We ran r2SCAN meta-GGA on a (015)-oriented W₄Ta surface (space group C2/m, monoclinic) and found that its work function is 4.77 eV. We ran r2SCAN meta-GGA on a (201)-oriented Ti₂Si surface (space group I4/mcm, tetragonal) and found that its work function is 3.66 eV. When a (11-1)-oriented TaZr₂C₂ surface (space group C2/c, monoclinic) is calculated with r2SCAN meta-GGA, the work function is 3.51 eV. When a (10-11)-oriented Ag₂CuPt₃ surface (space group P-3m1, trigonal) (terminated by half a layer of Cu, with Pt beneath) is calculated with r2SCAN meta-GGA, the work function is 4.96 eV. We ran optB86b-vdW on the (11-20) surface of TiVN (space group P3m1) (8.7 Å film) and found that its work function is 3.54 eV. We ran DFT-LDA on a (001)-oriented AuZr surface (space group P4/nmm, tetragonal) and found that its work function is 5.16 eV. When a (111)-oriented L12 Pd₃Y surface (7.0 Å film) is calculated with HSE06 hybrid DFT, the work function is 4.01 eV. We ran r2SCAN meta-GGA on a (21-30)-oriented Nb₃Se₄ surface (space group P6₃/m, hexagonal) (Nb-terminated, with Se, half a layer of Se, Se, Nb, Nb, Se and Nb beneath) and found that its work function is 3.67 eV. When a (010)-oriented Ru₃W surface (space group Pmmn, orthorhombic) (terminated by half a layer of Ru, with WRu beneath) is calculated with r2SCAN meta-GGA, the work function is 4.38 eV. We ran r2SCAN meta-GGA on a (13-1)-oriented Zn₂GeAs₃ surface (space group Cc, monoclinic) (terminated by half a layer of As, with Zn₂Ge beneath) and found that its work function is 5.21 eV. We ran r2SCAN meta-GGA on a (0001)-oriented Zn₂Zr₃Y₂ surface (space group R3m, rhombohedral) (Y-terminated, with 2 Zr beneath) and found that its work function is 2.77 eV. When the (111) surface of MnNi2As (space group Fm-3m) is calculated with r2SCAN meta-GGA, the work function is 4.32 eV. We ran r2SCAN meta-GGA on a (11-21)-oriented CrTiAs surface (space group P-62m, hexagonal) (CrAs-terminated, with Ti beneath) and found that its work function is 4.19 eV. We ran DFT-LDA on a (110)-oriented Zr₈C₃N₂ surface (space group C2/m, monoclinic) (11.1 Å film) and found that its work function is 2.59 eV. We ran r2SCAN meta-GGA on a (100)-oriented Pt₂CaO₄ surface (space group P4₂/mmc, tetragonal) (Ca-terminated, with PtO₄ beneath) and found that its work function is 1.95 eV. When a (131)-oriented NiGdSi₂ surface (space group Cmcm, orthorhombic) is calculated with r2SCAN meta-GGA, the work function is 3.97 eV. When the (001) surface of Ta3W (space group Cmcm) (ending in Ta3W over Ta3W) is calculated with r2SCAN meta-GGA, the work function is 4.82 eV. We ran r2SCAN meta-GGA on the (111) surface of TmAl2 (space group Fd-3m) (ending in half a plane of Tm over Al) and found that its work function is 3.67 eV. When a (110)-oriented Ir₂TaMg surface (space group P4/mmm, tetragonal) (8.5 Å film) is calculated with vdW-DF3-opt1, the work function is 4.80 eV. We ran r2SCAN meta-GGA on a (110)-oriented Al₁₆Rh₇Ti₆ surface (space group Fm-3m, cubic) (Ti₂Al₂-terminated, with 2 Al beneath) and found that its work function is 4.36 eV. When a (0001)-oriented hexagonal close-packed Sn surface (5.3 Å film) is calculated with DFT (PBEsol), the work function is 4.13 eV. Experimentally, Sn (hexagonal) has a work function of 4.38 eV (photoelectric effect). When a (100)-oriented Hf₁₃S₂₄ surface (space group P-1, triclinic) (terminated by 3 S, with 3 Hf and 3 S beneath) is calculated with r2SCAN meta-GGA, the work function is 4.34 eV. We ran r2SCAN meta-GGA on a (10-10)-oriented Ti₃Si surface (space group P6₃/mmc, hexagonal) and found that its work function is 4.00 eV. We ran r2SCAN+rVV10 on a (100)-oriented In₂Ir₂Sr surface (space group I4/mmm, tetragonal) and found that its work function is 4.10 eV.